Simulation summary

MnPtCaSi2 (I-4m2)
functional: PET-OMat-S (machine-learned potential)
lowest optical phonon at the zone centre (negative if imaginary): 154.5 cm⁻¹

TcLiRb2O4 (I-4)
functional: MACE-MPA-0 (machine-learned potential)
lowest optical phonon at the zone centre (negative if imaginary): 73.45 cm⁻¹

BiCdMgK3O6 (C2), lattice fixed to that of K3MgCoBiO6
functional: r2SCAN
lowest optical phonon at the zone centre (negative if imaginary): 98.88 cm⁻¹

Ti3Sn (Pm-3m)
functional: BEEF-vdW
lowest optical phonon at the zone centre (negative if imaginary): 157.9 cm⁻¹

Sn2Ag (Fm-3m), biaxially strained by +1.6% in the (111) plane, cell otherwise fixed
functional: PET-OMAD-S (machine-learned potential)
lowest optical phonon at the zone centre (negative if imaginary): 89.46 cm⁻¹

NiPtNb2 (I4/mmm)
functional: PBEsol
lowest optical phonon at the zone centre (negative if imaginary): 139.3 cm⁻¹
resistivity from phonons at 300 K (in the basal plane): 12.49 μΩ cm
resistivity from phonons at 300 K (along c): 11.84 μΩ cm
electron-phonon coupling constant λ: 0.410
electrons' mean free path at 300 K: 6.782 nm

CdY2Ag (P4/mmm), -2.4% biaxial strain in the (001) plane
functional: HSE06
lowest optical phonon at the zone centre (negative if imaginary): 80.11 cm⁻¹

TiNbRu3Ga (Amm2), +3% uniaxial strain along [001]
functional: PET-OMat-S (machine-learned potential)
lowest optical phonon at the zone centre (negative if imaginary): 113.0 cm⁻¹

ordered Ga0.5Al0.5BAs2 (Cm), lattice fixed to that of GaAlB2P4
functional: r2SCAN
lowest optical phonon at the zone centre (negative if imaginary): 56.63 cm⁻¹

Zn3BeSe2Te2 (Pmm2), at a pressure of 4.5 GPa
functional: PBEsol
lowest optical phonon at the zone centre (negative if imaginary): 41.60 cm⁻¹
mean electronic relative permittivity: 7.917
long-wavelength refractive index (mean over directions): 2.814

SnCd7 (Fm-3m), lattice fixed to that of Ag7Sn
functional: PBEsol
lowest optical phonon at the zone centre (negative if imaginary): 71.43 cm⁻¹

Pd2ZrMg (P4/mmm)
functional: HSE06
lowest optical phonon at the zone centre (negative if imaginary): 89.95 cm⁻¹